With r2SCAN+rVV10, we obtain for AuAsAt (No. 2) an E_above_hull of 42 meV/atom, a calculated density of 8.54 g/cm³ and an energy of formation including the spin-orbit interaction of 0.033 eV atom⁻¹.
With PBEsol+DMFT at 600 K with a fixed double counting, paramagnetic, we obtain for CrRu₄Ga₂Al (No. 139) (double counting: fixed, kelvin: 600) an Eg (DMFT, paramagnetic) of 0.0 eV, a DMFT mass enhancement of 1.80, a coefficient of the T-linear electronic heat capacity per formula unit in DMFT of 42.0 mJ/(mol K²), a local magnetic moment at long times in dynamical mean-field theory of 1.60 μ_B and a DMFT local moment μ_loc (instantaneous) of 2.42 μ_B.
With r2SCAN+rVV10, we obtain for CdGa2SnAs4 (I-42m) a root mean square atomic displacement (Cd, ∥ c, 298 K) of 0.118 angstrom, a root-mean-square displacement of cadmium perpendicular to the c axis at 298 K of 0.118 angstrom, a root mean square atomic displacement (Ga, ∥ c, 298 K) of 0.102 angstrom, a root-mean-square displacement of gallium perpendicular to the c axis at 298 K of 0.101 angstrom, a root mean square atomic displacement (Sn, ∥ c, 298 K) of 0.092 angstrom and a root-mean-square displacement of tin perpendicular to the c axis at 298 K of 0.098 angstrom.
With hybrid DFT (HSE06), we obtain for K₂CeYO₄ (No. 10) a calculated bandgap of 2.7 eV.
With r2SCAN+rVV10, we obtain for C₁₅H₁₇NO₄ (No. 4) an E_above_hull of 197 meV/atom, an E_coh per atom of 4.88 eV atom⁻¹ and a calculated density of 1.41 g/cm³.
Calculations on MoCoPt6 (C2/m) with DFT (r2SCAN) yield a Fermi-level DOS projected onto Mo 4d orbitals (per eV per Mo atom) of 0.92, a Fermi-level DOS projected onto Co 3d orbitals (per eV per Co atom) of 0.52 and a Fermi-level DOS projected onto Pt 5d orbitals (per eV per Pt atom) of 0.57.
Calculations on amorphous Ti71Al29 oxide with r2SCAN+rVV10 (remark: a learned potential made the glass) yield a Cahill–Pohl κ_min at 300 K of 1.3 W/(m·K), a Cahill-Pohl minimum thermal conductivity at high temperature of 1.5 W/(m·K), a speed of sound (longitudinal) of 6.76 km/s and a transverse sound velocity of 3.59 km/s.
Calculations on Gd₃BiO₄Br₄ (No. 38) with r2SCAN+rVV10 yield a ⟨V_Bader⟩(Gd) of 15.5 Å^3, a ⟨V_Bader⟩(Bi) of 19.1 Å^3, a ⟨V_Bader⟩(O) of 12.1 Å^3 and a ⟨V_Bader⟩(Br) of 32.9 Å^3.
Calculations on TlZn₃GaO₆ (No. 160) with DFT (r2SCAN) yield a bulk elastic modulus of 158 GPa.
Calculations on Ba₂AuSb₂ (No. 12) with r2SCAN+rVV10 yield a plasma frequency ωp of 0.84 eV, an RMS Fermi velocity of 4.28 ×10⁵ m/s, an interconnect figure of merit ρλ of 330 ×10⁻¹⁶ Ω m², a smallest intraband plasma frequency of 0.40 eV, a largest principal plasma frequency of 1.20 eV and a ρ × λ (best axis) of 178 ×10⁻¹⁶ Ω m².
With DFT (r2SCAN), we obtain for zavaritskite (bismuth oxide fluoride) a Δa/a0 in percent at a ΔV/V0 of 1% of 0.25 and a linear strain along c (%) per 1% increase in volume of 0.49.
With r2SCAN+rVV10 with HSE06 band edges, we obtain for an O-on-Te substitution in rock-salt lead(II) telluride a (0/2-) transition level above the valence band of 1.10 eV and a (0/2-) transition level below the conduction band of 0.05 eV.
Calculations on HfZrON₂ (No. 107) (temp. 600 K) with DFT (r2SCAN) yield a κL of 9.7 W/(m·K), a phonon thermal conductivity of the isotopically pure crystal of 9.7 W/(m·K), a polycrystalline lattice thermal conductivity (100 nm grain size) of 6.1 W/(m·K), a lattice component of thermal diffusivity of 4.4 mm²/s, a CV per unit volume of 2.17 MJ/(m³ K) and a heat-capacity-weighted anharmonic linewidth (% of frequency) of 3.8.
Calculations on LuTa₃O₉ (No. 11) with DFT (r2SCAN) yield an O 2p orbital occupancy per atom of 4.9 and an occupied O 2p band center relative to the valence band maximum of -2.24 eV.
With r2SCAN+U, we obtain for a Cr(SO₄)F(001) slab (No. 15) (terminated by half a plane of Cr, with O beneath) a site-projected magnetic moment of the outermost Cr atoms of 2.37 μ_B.
With DFT (r2SCAN), we obtain for V3Ir2Pt3 (Immm) a DOS at the Fermi level of 0.63 per eV per atom.
Calculations on a C-on-As substitution in CdIn₄As₄S (No. 160) (3a (0, 0, 0.75)) with hybrid DFT (HSE06) yield a (0/-) acceptor level above the valence band of 0.04 eV and a (0/-) acceptor level below the conduction band of 0.44 eV.
Calculations on Cs2ZnTiSe4 (Fddd) with r2SCAN+rVV10 yield a mean atomic volume of 33 Å³/atom.
Calculations on Sc5Pt4Zn (P4/mmm) with DFT (r2SCAN) (remark: metallic, and in good metals electrons carry most of the heat) yield a ratio of bulk to shear moduli (K/G) of 2.68, a vl of 4.45 km/s, a speed of sound (transverse waves) of 2.22 km/s, a vm of 2.49 km/s, a Debye temp. of 284 K and a minimum lattice thermal conductivity of 0.73 W/(m·K).
Calculations on a C-on-O substitution in Ca₃WO₆ (tricalcium tungstate) (No. 148) (Wyckoff position 18f (0.03, 0.19, 0.4)) with hybrid DFT (HSE06) (remark: further charges may be stable) yield a (4+/2+) transition level above the valence band of 2.49 eV, a (4+/2+) transition level below the conduction band of 2.39 eV, a (2+/+) double donor level above the valence band of 2.97 eV, a (2+/+) double donor level below the conduction band of 1.91 eV, a (+/0) donor level above the valence band of 3.42 eV and a (+/0) donor level below the conduction band of 1.45 eV.
With DFT (r2SCAN), we obtain for SrCu2O3 (Cmmm) a density-of-states mass of conduction electrons of 12 mₑ, an effective density of states in the conduction band at 300 K of 1e+21 cm⁻³, an E(next same-spin CB) − E(lowest CB) of 0.00 eV, an effective mass of holes of 1.2 mₑ, a density of states effective mass of holes of 7.5 mₑ and a VB effective density of states at 300 K of 5.1e+20 cm⁻³.
Calculations on ScInSeS (No. 160) with DFT (r2SCAN) yield a ⟨V_Bader⟩(Sc) of 10.5 Å^3, a ⟨V_Bader⟩(In) of 27.9 Å^3, a ⟨V_Bader⟩(Se) of 30.0 Å^3 and a ⟨V_Bader⟩(S) of 29.5 Å^3.
With hybrid DFT (HSE06), we obtain for Sr(N3)2 (Fddd) a calculated bandgap of 5.0 eV.
Calculations on cubic zirconium tungstate (No. 198) (gap: HSE06) with the Bethe-Salpeter equation (on r2SCAN's bands) yield a lowest singlet exciton binding energy from the Bethe–Salpeter equation of 1.612 eV and an offset above S1 of the lowest singlet exciton that is not optically dark of 29 meV.